First-principles data

We ran HSE06 hybrid DFT on Mg2CuGaSe4 (magnesium copper gallium selenide) (Fmm2) and found that its cell volume V is 775.2 Å³, its number of formula units Z is 4 and its volume per atom is 24.23 Å³. We ran r2SCAN meta-GGA on RbBrF2 (P6_3/mmc) and found that its cell volume V is 216.2 Å³, its number of formula units Z is 2 and its volume per atom is 27.02 Å³.